DFT results

optB88-vdW predicts that YScAuAg (F-43m) has a volume of the unit cell (16 atoms) of 346.4 Å³.

r²SCAN gives ZrFeSi (Pnma) a volume of the unit cell (Z = 4) of 184.9 Å³ and a volume per atom of 15.41 Å³.